Computed values

r2SCAN meta-GGA predicts that Ho3Co11B4 [#191] has a unit cell volume (Z = 1) of 209.7 Å³ and a volume per atom of 11.65 Å³.
r2SCAN meta-GGA gives Cs2Ta(O2)F5 [P1] a unit cell volume of 188.9 Å³ and a number of atoms in the cell of 10.
DFT-LDA gives MgCdS2 [Pmmn] a unit cell volume of 145.3 Å³ and a number of formula units Z of 2.
r2SCAN meta-GGA predicts that CaPd6Al12 [#166] has a unit cell volume (hexagonal axes, Z = 3) of 967.3 Å³ and a volume per atom of 16.97 Å³.
r2SCAN meta-GGA predicts that MgRhAg2 [#123] has a unit cell volume of 64.48 Å³ and a number of atoms in the cell of 4.
r2SCAN meta-GGA gives RhNiSi4 [R-3m] a unit cell volume (hexagonal axes, 18 atoms) of 251.5 Å³ and a volume per atom of 13.97 Å³.
PET-OMat-S (machine-learned potential) gives In5Al2GaTe8 [#5] a unit cell volume of 1042 Å³ and a number of formula units Z of 2.
PET-MAD-S 1.6 (machine-learned potential) predicts that HfTi3Si8 [#21] has a unit cell volume of 347.2 Å³ and a number of atoms in the cell of 24.
optB86b-vdW gives C15 ZrCo2 [#227] a unit cell volume of 320.6 Å³ and a number of atoms in the cell of 24.
PET-OMat-S (machine-learned potential) gives Li2Cu2SnS4 [#121] a unit cell volume (Z = 2) of 360.1 Å³ and a volume per atom of 20.01 Å³.
vdW-DF2 gives MgYScPd3 [#139] a unit cell volume of 480.7 Å³, a number of atoms in the cell of 24 and a volume per atom of 20.03 Å³.
PBE+U gives La4NiCo2O10 [#139] a unit cell volume (Z = 2) of 413.4 Å³ and a volume per atom of 12.16 Å³.
r2SCAN+U+rVV10 gives AgFe2Cl6 [#5] a unit cell volume of 903.6 Å³ and a number of atoms in the cell of 36.
r2SCAN+U predicts that spinel ZnFeCrO4 [#74] has a unit cell volume (28 atoms) of 295.1 Å³.
HSE06 hybrid DFT predicts that Cs2GeTeSe2 [#12] has a unit cell volume of 1018 Å³ and a number of formula units Z of 4.
GGA-PBEsol gives NbWIr6 [P-6m2] a unit cell volume (Z = 1) of 115.8 Å³.